First-principles data

| Crystal | Space group | System | lab value | Theory | Remark | Result |
|---|---|---|---|---|---|---|
| KGeF<sub>3</sub> | P2<sub>1</sub>/m, No. 11 | - | - | r²SCAN+rVV10 | - | electron effective mass parallel to the layers 1.3 m_e; conduction-band density-of-states effective mass 6.1 m_e; effective DOS N<sub>c</sub> (T = 300 K) 3.8e+20 per cm³; energy offset of the second conduction band from the first 0.75 eV; effective mass of a hole (m*<sub>h</sub>) 2.5 m_e; in-plane hole effective mass 1.7 m_e |
| Ta5Ga2C3 | R-3m | - | - | GGA-PBEsol | - | formation energy from the elements -0.6 eV/atom |
| HgSn3SbP | P21/m | (10-1) surface, ending in Hg over Sn and SnSb | - | r²SCAN+rVV10 | - | outward relaxation of surface Hg atoms relative to the slab center 0.17 Å |
| 6H-SiC | P63mc | +3.6% shear strain between [11-20] and [1-100] | unstrained SiC (cubic, F-43m): smallest direct gap 6.0 eV (300 K) | GFN1-xTB (tight binding) | - | calculated lowest direct band-gap energy E<sub>dir</sub> 2.895 eV |
| YNiAl<sub>11</sub> | C2/m, No. 12 | - | - | r²SCAN | - | 44 component of the elastic stiffness tensor in Voigt notation 50.2 GPa; 55 component of the elastic stiffness tensor in Voigt notation 36.5 GPa; 66 component of the elastic stiffness tensor in Voigt notation 33.9 GPa; 15 component of the elastic stiffness tensor in Voigt notation -2.9 GPa; 25 component of the elastic stiffness tensor in Voigt notation -8.6 GPa; 35 component of the elastic stiffness tensor in Voigt notation 3.4 GPa |
| Y<sub>8</sub>SiSe<sub>3</sub>S<sub>4</sub> | R-3m, No. 166 | - | - | r²SCAN | - | optical dielectric constant (real part, 633 nm) -1.3; optical dielectric constant (imaginary part, 633 nm) 3.6 |
| CdGaSbTe | R3m, No. 160 | - | - | GGA-PBEsol | - | lowest zone-center optical phonon frequency (negative if imaginary) 33.71 1/cm |
| MnFe | P-3m1 | - | - | r²SCAN | - | ρλ product along the least favorable axis 17.0 ×10⁻¹⁶ Ω m² |
| Ge<sub>3</sub>Cl<sub>8</sub> | F-43c, No. 219 | at p = 6 GPa | - | PBEsol+D3(BJ) | doubtful | orientationally averaged effective hole mass (harmonic average) 5.822 m_e |
| ordered PbSnS<sub>1.5</sub>Te<sub>0.5</sub> | P-1, No. 2 | - | - | HSE | doubtful | orientationally averaged effective hole mass (harmonic average) 0.094 m_e |
| Ba<sub>2</sub>InTaS<sub>6</sub> | P2<sub>1</sub>/c, No. 14 | - | - | r²SCAN+rVV10 | - | conduction-band density-of-states effective mass 0.80 m_e; effective DOS N<sub>c</sub> (T = 300 K) 1.8e+19 per cm³; energy offset of the second conduction band from the first 0.00 eV; effective mass of a hole (m*<sub>h</sub>) 2.0 m_e; density of states effective mass of holes 4.2 m_e; N<sub>V</sub> (300 K) 2.2e+20 per cm³ |
| La2ZnSnS5 | Cmc21 | - | - | r²SCAN + spin-orbit coupling | The undoped crystal's own electrons and holes change the coefficient by 10 μV/K or more up to 10¹⁹ per cm³ at 900 K, and the second set's often at heavier doping and lower temperature too. Those values hang on the gap, and on giving electrons and holes the same relaxation time. r2SCAN usually makes a gap too narrow. HSE06 gives these bands a gap of 1.09 eV | undoped a-axis Seebeck coefficient at 600 K -272 μV K⁻¹; undoped a-axis Seebeck coefficient at 900 K -267 μV K⁻¹; Seebeck coefficient along b at zero doping and T = 600 K 222 μV K⁻¹; Seebeck coefficient along b at zero doping and T = 900 K 214 μV K⁻¹; undoped c-axis Seebeck coefficient at 600 K 99 μV K⁻¹; undoped c-axis Seebeck coefficient at 900 K 15 μV K⁻¹ |
| Rb2PbBi2 | C2/m | - | - | r²SCAN+rVV10 | - | n(Bi 6s) per atom summed over filled states 1.8; occupied Bi 6s band center relative to the valence band maximum -10.39 eV; n(Bi 6p) per atom summed over filled states 3.7; occupied Bi 6p band center relative to the valence band maximum -1.74 eV |
| Ba<sub>2</sub>MnF<sub>6</sub> | P-3m1, No. 164 | - | - | r²SCAN+U | - | minimum manganese–fluorine bond distance d<sub>min</sub> 2.10 Å; minimum barium–fluorine bond distance d<sub>min</sub> 2.72 Å |
| ilmenite-type LiAsO<sub>3</sub> | R-3, No. 148 | holes | - | HSE06 + spin-orbit coupling | - | thermopower at room temperature for a doping level of 1e+18 cm⁻³ 803 μV K⁻¹; thermopower at room temperature for a doping level of 1e+19 cm⁻³ 604 μV K⁻¹; thermopower at room temperature for a doping level of 1e+20 cm⁻³ 407 μV K⁻¹; thermopower at room temperature for a doping level of 1e+21 cm⁻³ 216 μV K⁻¹ |
| YNiPdGe2 | I-4m2 | - | - | r²SCAN | - | bulk modulus B 125 GPa |